{"formula": "Li2In2Sn", "sg": "P-3m1", "xc": "r2SCAN+rVV10", "a-axis plasma energy ħω_p [eV]": 6.70, "plasma energy along the b direction [eV]": 6.70, "c-axis plasma frequency [eV]": 6.38, "plasma frequency maximized over polarization directions [eV]": 6.70}
{"formula": "trigonal CsSn6Te8", "sg": "P-3", "xc": "r2SCAN+rVV10", "a-axis plasma energy ħω_p [eV]": 1.29, "plasma energy along the b direction [eV]": 1.29, "c-axis plasma frequency [eV]": 2.45, "plasma frequency maximized over polarization directions [eV]": 2.45}